According to PBE, AgAl (space group P-6m2) has a unit-cell volume of 33.81 Å³ and a number of atoms in the cell of 2.
According to r2SCAN+rVV10, Os2As2TeSe (space group P2_1) has a unit-cell volume of 227.5 Å³ and a number of atoms in the cell of 12.
At the r2SCAN level, eta-AuSn4 (space group Ccce) shows a unit-cell volume of 509.7 Å³ and a number of formula units Z of 4.
At the r2SCAN+rVV10 level, chalcopyrite BeSiAs2 shows a unit-cell volume (16 atoms) of 300.6 Å³.
At the r2SCAN level, Tl2Zr3Se6 (space group C2/m) shows a unit-cell volume of 604.6 Å³ and a number of atoms in the cell of 22.
According to r2SCAN+U, Na3FeO4 (space group P2/c) has a unit-cell volume (16 atoms) of 175.7 Å³ and a volume per atom of 10.98 Å³.
At the r2SCAN level, HfRh (space group P4/mmm) shows a unit-cell volume (2 atoms) of 34.21 Å³.
At the PBEsol level, Sr2STe (space group R3m) shows a unit-cell volume (hexagonal axes) of 376.5 Å³ and a number of formula units Z of 3.
According to PBEsol, Ti5SiMo2Ru4 (space group I4/mmm) has a unit-cell volume (24 atoms) of 340.1 Å³.
At the r2SCAN level, V3Au2 (space group I4/mmm) shows a unit-cell volume of 151.9 Å³ and a number of atoms in the cell of 10.
At the LDA level, 3R-MoTe2 shows a unit-cell volume (hexagonal axes) of 224.0 Å³ and a number of atoms in the cell of 9.
At the EAM (force field) level, TiTa2W8 (space group C2/m) shows a unit-cell volume (Z = 2) of 359.6 Å³.